First-principles data

Within r²SCAN, cubic Cr4NiSe8Zn (F-43m) is found to have a formation energy of -0.78 eV atom⁻¹. Within SOGGA, rhombohedral CsO2Tl (R3m) is found to have a formation energy of -0.98 eV atom⁻¹. Within MS2, orthorhombic BrCsI2Pb (Pnma) is found to have a formation energy of -1.14 eV atom⁻¹. K2CdSiTe4 (I-42m) (I-42m order with 33% unlike pairs) was studied in DFT-LDA (remark: doubtful: it includes the strain energy of another functional's geometry), where its formation energy equals -0.53 eV atom⁻¹. Within r²SCAN, Mg3ZnSe2S2 (Cmm2) (1 + 1 superlattice) is found to have a formation energy of -1.38 eV atom⁻¹. rhombohedral B4InP5 (R3m) was studied in GGA-PBEsol, where its formation energy equals -0.22 eV atom⁻¹. Within MS1, B5NAs2Sb2 (R3m) is found to have a formation energy of 0.41 eV atom⁻¹. Within r²SCAN, tetragonal Fe2NbRh3 (P4mm) is found to have a formation energy of -0.34 eV atom⁻¹. cubic Bi12InIr4 (Im-3) was studied in r²SCAN+rVV10, where its formation energy equals -0.05 eV atom⁻¹. Within r²SCAN, trigonal Br18C9KZr18 (P-3m1) is found to have a formation energy of -1.44 eV atom⁻¹. Within HSE06+D3, orthorhombic B4Cr3 (Immm) is found to have a formation energy of -0.28 eV atom⁻¹. Experimentally, it has a formation enthalpy of -281.2 kJ/mol (orthorhombic, 298 K). Within r²SCAN, hexagonal Al3Au2RhZr3 (P-62m) is found to have a formation energy of -0.83 eV atom⁻¹. tetragonal MgSe3Zn2 (P-4m2) was studied in GGA-PBEsol, where its formation energy equals -0.84 eV atom⁻¹. Within SOGGA11, monoclinic Hf2Si2Ti (C2/m) is found to have a formation energy of -0.65 eV atom⁻¹. TaMnO2F4 (P4/mmm) (1 + 1 superlattice) was studied in SCAN+rVV10 (remark: doubtful: it includes the strain energy of another functional's geometry), where its formation energy equals -2.83 eV atom⁻¹. rhombohedral As2BGa (R3m) was studied in BEEF-vdW, where its formation energy equals 0.04 eV atom⁻¹. Within GGA-PBE, tetragonal Ag3CuS2 (I41/amd) is found to have a formation energy of -0.05 eV atom⁻¹. tetragonal AgLa5Ru2 (I4/mcm) was studied in r²SCAN, where its formation energy equals -0.30 eV atom⁻¹. Within HSE, tetragonal MoNZr (P4/nmm) (remark: doubtful: it includes the strain energy of another functional's geometry) is found to have a formation energy of -1.22 eV atom⁻¹. monoclinic Cu4SSe3Sn2Te4Zn2 (Cm) was studied in PET-MAD-S 1.6 (machine-learned potential), where its formation energy equals -0.37 eV atom⁻¹. Within r²SCAN, orthorhombic BNPa (Cmcm) is found to have a formation energy of -1.34 eV atom⁻¹. Within PET-MAD-S 1.6 (machine-learned potential), rhombohedral Ge5N8Sn (R-3m) is found to have a formation energy of 0.00 eV atom⁻¹. trigonal BrGeI (P3m1) was studied in r²SCAN+rVV10, where its formation energy equals -0.42 eV atom⁻¹. Within r²SCAN+U, HgCrO4 (Cmcm) is found to have a formation energy of -1.25 eV atom⁻¹.